First-principles data

hexagonal Ti5Si3, dilute solid solution of tantalum / r2SCAN (remark: it replaces Ti; with a chemical potential of -0.71 eV for the replaced atom) / heat of solution ΔH_sol from the pure element: -0.43 eV
ScNbB4 (Immm), dilute solid solution of palladium / r2SCAN (remark: it replaces Nb; with a chemical potential of -2.84 eV for the replaced atom) / heat of solution ΔH_sol from the pure element: 1.54 eV